Formula	Space group	Theory	Remark	Result
Ce₃Nd₄SmN₈	#166	HSE06	4f moments left out	largest magnitude of the magnetisation integrated over one Ce-centred atomic sphere 0.84 μB
FeTa₂Se₅	#63	r2SCAN+rVV10	-	average volume of iron atoms by Bader partitioning 12.0 Å3; average volume of tantalum atoms by Bader partitioning 13.3 Å3; average volume of selenium atoms by Bader partitioning 27.8 Å3
Ti₃Co₂	#123	r2SCAN	-	mean atomic volume 14.1 Å³ per atom
YRu₂Ga₂B	#123	r2SCAN	-	yttrium electric field gradient (Vzz) -7.45 ×10²¹ V/m²; EFG asymmetry parameter η at the Y site 0.00; ruthenium electric field gradient (Vzz) -6.81 ×10²¹ V/m²; EFG asymmetry parameter η at the Ru site 0.42; magnitude of the Ru quadrupole coupling constant 75.8 MHz; highest pure quadrupole resonance frequency of ruthenium 22.0 MHz
La(H2PO2)3	P-1	r2SCAN	-	La 5d orbital occupancy per atom 1.1; normalized first moment of the occupied La 5d projected density of states about the VBM -3.29 eV; La 4f orbital occupancy per atom 0.2; normalized first moment of the occupied La 4f projected density of states about the VBM -2.16 eV; H 1s orbital occupancy per atom 1.0; normalized first moment of the occupied H 1s projected density of states about the VBM -3.95 eV
Li₂PtP	#160	r2SCAN	-	absorption cross section per unit volume of a small sphere in water from 400 to 700 nm 22 μm²/μm³; absorption cross section per unit volume of a small sphere in water from 700 to 1350 nm 3.4 μm²/μm³
BaHfS3	Pnma	r2SCAN	-	magnitude of the Hf quadrupole coupling constant 97.3 MHz; highest pure quadrupole resonance frequency of hafnium 20.3 MHz
CoPd₁₂Pt₃	#123	r2SCAN	-	cobalt site moment 2.37 μB